{"formula": "tetragonal MgB₂Se₄", "sg": "I4/m, no. 87", "xc": "LDA", "volume [Å3/atom]": 19.1}